Computed values

We ran rev-vdW-DF2 on Sn$_{4}$C$_{3}$Ge (P3m1, no. 156) and found that its volume of the unit cell (8 atoms) is 152.0 Å³.

When SnGeTe2 (Imma) is calculated with LDA, the volume of the unit cell is 895.3 Å³ and the number of atoms in the cell is 32.

When Sn$_{2}$Cs$_{2}$BrCl$_{5}$ (Cm, no. 8) is calculated with LDA, the volume of the unit cell is 616.0 Å³, the number of formula units Z is 2 and the volume per atom is 30.80 Å³.

When NiCsO$_{2}$ (C2/m, no. 12) is calculated with r²SCAN, the volume of the unit cell is 349.1 Å³, the number of atoms in the cell is 16 and the volume per atom is 21.82 Å³.

We ran r2SCAN+SOC on Ru$_{3}$Ta$_{2}$La (P4/mmm, no. 123) and found that its volume of the unit cell (Z = 1) is 107.5 Å³ and its volume per atom is 17.91 Å³.

When Ti$_{6}$C$_{5}$Sb (P6$_{3}$/mmc, no. 194) is calculated with r²SCAN, the volume of the unit cell is 279.4 Å³, the number of atoms in the cell is 24 and the volume per atom is 11.64 Å³.

When sodium ferrite (C2/m, no. 12) is calculated with PET-OMat-S (machine-learned potential), the volume of the unit cell (8 atoms) is 87.81 Å³ and the volume per atom is 10.98 Å³.

We ran r²SCAN on barium aluminate (Pnma, no. 62) and found that its volume of the unit cell is 337.1 Å³, its number of formula units Z is 4 and its volume per atom is 12.04 Å³.

When Sc6SbSe4 (Cmcm) is calculated with r2SCAN+rVV10, the volume of the unit cell is 931.5 Å³ and the number of formula units Z is 4.

When CuTaSi$_{2}$ (P4/nmm, no. 129) is calculated with GGA-PBEsol, the volume of the unit cell (Z = 2) is 109.8 Å³.

When MgZrTa2O8 (C2/c) is calculated with r²SCAN, the volume of the unit cell is 552.0 Å³, the number of formula units Z is 4 and the volume per atom is 11.50 Å³.

We ran r²SCAN on Ca3Ir2Ga2 (Pbcm) and found that its volume of the unit cell (28 atoms) is 617.1 Å³ and its volume per atom is 22.04 Å³.

When Ta$_{3}$Zr$_{3}$Si$_{2}$Ge (P-62m, no. 189) is calculated with HISS, the volume of the unit cell (9 atoms) is 161.3 Å³.

When CoFe$_{2}$V (P4/mmm, no. 123) is calculated with r²SCAN, the volume of the unit cell (Z = 1) is 47.92 Å³.

We ran r2SCAN+U on V$_{3}$Fe$_{2}$AgO$_{12}$ (P-1, no. 2) and found that its volume of the unit cell (36 atoms) is 484.9 Å³.

When PtRu$_{2}$ (Immm, no. 71) is calculated with GGA-PBEsol, the volume of the unit cell is 83.20 Å³ and the number of formula units Z is 2.